{"compound": "La2W2O9", "space_group": "P-1", "system": "La 3d core level, reference: fcc lanthanum, in space group 225", "method": "r²SCAN", "initial-state term of the binding energy shift ΔE_B [eV]": -2.93}
{"compound": "GaRuO4", "space_group": "P21/c", "system": "1s core orbital of oxygen, reference: IrO2, in space group 136", "method": "r²SCAN", "initial-state term of the binding energy shift ΔE_B [eV]": -2.00}
{"compound": "Bi3CuO6", "space_group": "P2/m", "system": "2p core orbital of copper, reference: copper, in space group 225", "method": "r²SCAN", "initial-state term of the binding energy shift ΔE_B [eV]": 1.06}